| Crystal | Symmetry | System | Theory | Remark | Result |
|---|---|---|---|---|---|
| MgCd4Se5 | I-4 | Cd vacancy | r2SCAN+rVV10 with HSE06 band edges | - | zero phonon line (electron capture at charge -1) 0.84 eV; relaxation energy (electron capture at charge -1) 0.49 eV; mean phonon energy (electron capture at charge -1) 18 meV; lower bound on the Huang Rhys factor (electron capture at charge -1) 27.3; classical barrier to nonradiative capture (electron capture at charge -1) 0.06 eV |
| Bi3GaS6 | Cmc21 | Sn on Bi's site, site 8b at 0.19 0.4 0.07 | r2SCAN+rVV10 with HSE06 band edges | - | zero phonon line (electron capture at charge 0) 1.14 eV; relaxation energy (electron capture at charge 0) 0.37 eV; mean phonon energy (electron capture at charge 0) 27 meV; lower bound on the Huang Rhys factor (electron capture at charge 0) 13.6; classical barrier to nonradiative capture (electron capture at charge 0) 0.41 eV; emission peak if radiative (electron capture at charge 0) 0.77 eV |
| ordered Mg0.75Hg0.25O | Cmmm, orthorhombic | O vacancy defect, Wyck. 4h, x/a = 0.22, y/b = 0, z/c = 0.5 | r2SCAN with HSE06 band edges | further charges may be stable | zero phonon line (hole capture at charge 0) 1.17 eV; relaxation energy (hole capture at charge 0) 0.69 eV; mean phonon energy (hole capture at charge 0) 44 meV; lower bound on the Huang Rhys factor (hole capture at charge 0) 15.7; classical barrier to nonradiative capture (hole capture at charge 0) 0.09 eV |
| GeSiSe3 | C2/m, monoclinic | Se-on-Si antisite defect | r2SCAN+rVV10 with HSE06 band edges | further charges may be stable | zero phonon line (electron capture at charge -1) 0.83 eV; relaxation energy (electron capture at charge -1) 0.36 eV; mean phonon energy (electron capture at charge -1) 30 meV; lower bound on the Huang Rhys factor (electron capture at charge -1) 11.7; classical barrier to nonradiative capture (electron capture at charge -1) 0.15 eV; emission peak if radiative (electron capture at charge -1) 0.47 eV |
| Mg3Se2S | Cc, monoclinic | Mg vacancy defect, position 4a, x/a = 0.02, y/b = 0.42, z/c = 0.01 | r2SCAN+rVV10 with HSE06 band edges | further charges may be stable | zero phonon line (electron capture at charge -1) 1.47 eV; relaxation energy (electron capture at charge -1) 0.57 eV; mean phonon energy (electron capture at charge -1) 31 meV; lower bound on the Huang Rhys factor (electron capture at charge -1) 18.3; classical barrier to nonradiative capture (electron capture at charge -1) 0.35 eV; emission peak if radiative (electron capture at charge -1) 0.90 eV |
| magnesium monoxide | - | Cu dopant on a Mg site | r2SCAN with HSE06 band edges | - | zero phonon line (hole capture at charge -1) 3.87 eV; relaxation energy (hole capture at charge -1) 1.24 eV; mean phonon energy (hole capture at charge -1) 69 meV; lower bound on the Huang Rhys factor (hole capture at charge -1) 18.2; classical barrier to nonradiative capture (hole capture at charge -1) 1.38 eV; emission peak if radiative (hole capture at charge -1) 2.62 eV |
| double perovskite barium magnesium tungstate | Fm-3m, cubic | Co dopant on a Mg site | r2SCAN with HSE06 band edges | further charges may be stable | zero phonon line (electron capture at charge +1) 2.50 eV; relaxation energy (electron capture at charge +1) 0.90 eV; mean phonon energy (electron capture at charge +1) 67 meV; lower bound on the Huang Rhys factor (electron capture at charge +1) 13.4; emission peak if radiative (electron capture at charge +1) 1.60 eV |
| ordered Hf0.75Zr0.25O2 | P-1, triclinic | F dopant on an O site, Wyckoff position 2i (0.43, 0.35, 0.83) | r2SCAN with HSE06 band edges | further charges may be stable | zero phonon line (hole capture at charge 0) 4.85 eV; relaxation energy (hole capture at charge 0) 0.78 eV; mean phonon energy (hole capture at charge 0) 72 meV; lower bound on the Huang Rhys factor (hole capture at charge 0) 10.9; classical barrier to nonradiative capture (hole capture at charge 0) 5.29 eV; emission peak if radiative (hole capture at charge 0) 4.07 eV |
| Mg2SrN2 | P-3m1, trigonal | Mg vacancy defect | r2SCAN with HSE06 band edges | - | zero phonon line (electron capture at charge -1) 1.96 eV; relaxation energy (electron capture at charge -1) 0.56 eV; mean phonon energy (electron capture at charge -1) 47 meV; lower bound on the Huang Rhys factor (electron capture at charge -1) 11.8; classical barrier to nonradiative capture (electron capture at charge -1) 0.88 eV; emission peak if radiative (electron capture at charge -1) 1.40 eV |
| Zn2MoO7Te | P2_1, monoclinic | Al dopant on a Zn site, position 2a, x/a = 0.02, y/b = 0, z/c = 0.26 | r2SCAN with HSE06 band edges | - | zero phonon line (hole capture at charge 0) 3.61 eV; relaxation energy (hole capture at charge 0) 1.02 eV; mean phonon energy (hole capture at charge 0) 78 meV; lower bound on the Huang Rhys factor (hole capture at charge 0) 13.1; classical barrier to nonradiative capture (hole capture at charge 0) 1.65 eV; emission peak if radiative (hole capture at charge 0) 2.59 eV |
| strontium yttrate | Cmcm, orthorhombic | N dopant on an O site, position 4a, x/a = 0, y/b = 0, z/c = 0 | r2SCAN with HSE06 band edges | - | zero phonon line (electron capture at charge 0) 2.60 eV |
| 3C-SiC | F-43m | Sr on Si's site | HSE06 | - | zero phonon line (electron capture at charge +1) 1.23 eV; relaxation energy (electron capture at charge +1) 0.38 eV; mean phonon energy (electron capture at charge +1) 54 meV; classical barrier to nonradiative capture (electron capture at charge +1) 0.47 eV; emission peak if radiative (electron capture at charge +1) 0.85 eV; emission width at 300 K (electron capture at charge +1) 0.38 eV |
| SnTi2O6 | P-31m, trigonal | native Ti interstitial | r2SCAN with HSE06 band edges | further charges may be stable | zero phonon line (hole capture at charge +3) 3.29 eV; relaxation energy (hole capture at charge +3) 0.89 eV; mean phonon energy (hole capture at charge +3) 74 meV; lower bound on the Huang Rhys factor (hole capture at charge +3) 12.0; classical barrier to nonradiative capture (hole capture at charge +3) 1.61 eV; emission peak if radiative (hole capture at charge +3) 2.40 eV |
| dithorium oxide phosphate | Cmce, orthorhombic | Li interstitial | r2SCAN with HSE06 band edges | further charges may be stable | zero phonon line (hole capture at charge 0) 5.93 eV; emission peak if radiative (hole capture at charge 0) 3.97 eV; emission width at 300 K (hole capture at charge 0) 0.83 eV |
| PbSb2O6-type CaSb2O6 | P-31m | O vacancy | r2SCAN with HSE06 band edges | - | zero phonon line (electron capture at charge +2) 2.45 eV; relaxation energy (electron capture at charge +2) 1.39 eV; mean phonon energy (electron capture at charge +2) 41 meV; lower bound on the Huang Rhys factor (electron capture at charge +2) 33.5; classical barrier to nonradiative capture (electron capture at charge +2) 0.20 eV; emission peak if radiative (electron capture at charge +2) 1.06 eV |
| niocalite (NbCa7Si4O17F) | - | F vacancy defect | r2SCAN with HSE06 band edges | - | zero phonon line (hole capture at charge 0) 4.50 eV; relaxation energy (hole capture at charge 0) 1.25 eV; mean phonon energy (hole capture at charge 0) 49 meV; lower bound on the Huang Rhys factor (hole capture at charge 0) 25.4; classical barrier to nonradiative capture (hole capture at charge 0) 2.12 eV; emission peak if radiative (hole capture at charge 0) 3.26 eV |
| defect chalcopyrite zinc gallium sulfide | - | S-on-Zn antisite defect | r2SCAN with HSE06 band edges | further charges may be stable | zero phonon line (hole capture at charge -1) 2.14 eV; relaxation energy (hole capture at charge -1) 1.02 eV; mean phonon energy (hole capture at charge -1) 20 meV; lower bound on the Huang Rhys factor (hole capture at charge -1) 50.9; classical barrier to nonradiative capture (hole capture at charge -1) 0.31 eV; emission peak if radiative (hole capture at charge -1) 1.13 eV |
| pentacene | P2_1, monoclinic | H vacancy defect, position 2a, x/a = 0.28, y/b = 0.11, z/c = 0.93 | r2SCAN+rVV10 with HSE06 band edges | - | zero phonon line (hole capture at charge -1) 2.49 eV; relaxation energy (hole capture at charge -1) 0.49 eV; mean phonon energy (hole capture at charge -1) 108 meV; classical barrier to nonradiative capture (hole capture at charge -1) 2.04 eV; emission peak if radiative (hole capture at charge -1) 2.00 eV; emission width at 300 K (hole capture at charge -1) 0.55 eV |
| HgMg2S3 | Fdd2, orthorhombic | Hg vacancy defect | r2SCAN with HSE06 band edges | further charges may be stable | zero phonon line (electron capture at charge +2) 1.48 eV; relaxation energy (electron capture at charge +2) 1.34 eV |
| tetragonal LaOF | P4/nmm | Sm on La's site | r2SCAN with HSE06 band edges | - | zero phonon line (hole capture at charge -1) 5.53 eV; relaxation energy (hole capture at charge -1) 0.88 eV; mean phonon energy (hole capture at charge -1) 47 meV; lower bound on the Huang Rhys factor (hole capture at charge -1) 18.8; classical barrier to nonradiative capture (hole capture at charge -1) 6.12 eV; emission peak if radiative (hole capture at charge -1) 4.65 eV |
| δ-germanium disulphide | I4_1/acd, tetragonal | Ga dopant on a Ge site | r2SCAN+rVV10 with HSE06 band edges | further charges may be stable | zero phonon line (electron capture at charge 0) 2.39 eV; relaxation energy (electron capture at charge 0) 0.55 eV; mean phonon energy (electron capture at charge 0) 28 meV; lower bound on the Huang Rhys factor (electron capture at charge 0) 19.9; classical barrier to nonradiative capture (electron capture at charge 0) 1.52 eV; emission peak if radiative (electron capture at charge 0) 1.83 eV |
| ZrO2 | Pca21 | As on O's site, site 4a at 0.13 0.43 0.36 | r2SCAN with HSE06 band edges | further charges may be stable | zero phonon line (hole capture at charge -1) 3.24 eV; relaxation energy (hole capture at charge -1) 0.81 eV; mean phonon energy (hole capture at charge -1) 58 meV; lower bound on the Huang Rhys factor (hole capture at charge -1) 14.0; classical barrier to nonradiative capture (hole capture at charge -1) 1.81 eV; emission peak if radiative (hole capture at charge -1) 2.42 eV |
| hexagonal germanium(IV) oxide | - | As dopant on a Ge site | r2SCAN with HSE06 band edges | - | zero phonon line (hole capture at charge -1) 3.84 eV; relaxation energy (hole capture at charge -1) 2.20 eV; emission peak if radiative (hole capture at charge -1) 1.64 eV; emission width at 300 K (hole capture at charge -1) 0.84 eV |
| antifluorite dipotassium hexachloroplatinate | Fm-3m, cubic | O dopant on a Cl site | r2SCAN+rVV10 with HSE06 band edges | - | zero phonon line (hole capture at charge -1) 2.84 eV |
| lithium aluminum nitride | Ia-3, cubic | native N interstitial | r2SCAN with HSE06 band edges | - | zero phonon line (electron capture at charge 0) 1.35 eV; relaxation energy (electron capture at charge 0) 0.63 eV; mean phonon energy (electron capture at charge 0) 105 meV; lower bound on the Huang Rhys factor (electron capture at charge 0) 6.0; classical barrier to nonradiative capture (electron capture at charge 0) 0.21 eV; emission peak if radiative (electron capture at charge 0) 0.72 eV |
| clinoenstatite (magnesium metasilicate) | - | Ni dopant on a Mg site, 4e (0.25, 0.65, 0.47) | HSE06 | - | zero phonon line (electron capture at charge +1) 6.09 eV; relaxation energy (electron capture at charge +1) 1.31 eV; mean phonon energy (electron capture at charge +1) 91 meV; lower bound on the Huang Rhys factor (electron capture at charge +1) 14.5; classical barrier to nonradiative capture (electron capture at charge +1) 4.37 eV; emission peak if radiative (electron capture at charge +1) 4.78 eV |
| ordered KMgAs0.5P0.5 | P4mm, tetragonal | O dopant on a P site | r2SCAN+rVV10 with HSE06 band edges | - | zero phonon line (hole capture at charge 0) 1.67 eV; relaxation energy (hole capture at charge 0) 0.29 eV; mean phonon energy (hole capture at charge 0) 36 meV; lower bound on the Huang Rhys factor (hole capture at charge 0) 8.2; classical barrier to nonradiative capture (hole capture at charge 0) 1.60 eV; emission peak if radiative (hole capture at charge 0) 1.37 eV |
| Sr3TeS2 | Immm | F on Te's site | r2SCAN+rVV10 with HSE06 band edges | - | zero phonon line (hole capture at charge 0) 2.25 eV; mean phonon energy (hole capture at charge 0) 22 meV |
| Ca3Na2Si6O16 | P-1, triclinic | N dopant on an O site, Wyckoff position 2i (0.28, 0.02, 0.54) | r2SCAN with HSE06 band edges | - | zero phonon line (electron capture at charge 0) 3.66 eV; relaxation energy (electron capture at charge 0) 1.38 eV; mean phonon energy (electron capture at charge 0) 93 meV; lower bound on the Huang Rhys factor (electron capture at charge 0) 14.7; emission peak if radiative (electron capture at charge 0) 2.28 eV |
| cubic dysprosium sesquioxide | - | B dopant on a Dy site, position 8a, x/a = 0, y/b = 0, z/c = 0 | r2SCAN with HSE06 band edges | - | zero phonon line (electron capture at charge +1) 4.16 eV; relaxation energy (electron capture at charge +1) 1.10 eV; mean phonon energy (electron capture at charge +1) 45 meV; lower bound on the Huang Rhys factor (electron capture at charge +1) 24.4; classical barrier to nonradiative capture (electron capture at charge +1) 2.13 eV; emission peak if radiative (electron capture at charge +1) 3.06 eV |
| stannite Ag2CdGeSe4 | I-42m | Co on Ge's site | r2SCAN+rVV10 with HSE06 band edges | - | zero phonon line (hole capture at charge -1) 0.51 eV; relaxation energy (hole capture at charge -1) 0.07 eV; emission peak if radiative (hole capture at charge -1) 0.43 eV; emission width at 300 K (hole capture at charge -1) 0.14 eV |
| ordered TiRhSb0.5As0.5 | Pm, monoclinic | Sb vacancy defect, 1b position, fractional coordinates 0.37, 0.5, 0.62 | r2SCAN with HSE06 band edges | further charges may be stable | zero phonon line (hole capture at charge -1) 0.86 eV; relaxation energy (hole capture at charge -1) 0.10 eV; emission peak if radiative (hole capture at charge -1) 0.76 eV; emission width at 300 K (hole capture at charge -1) 0.17 eV |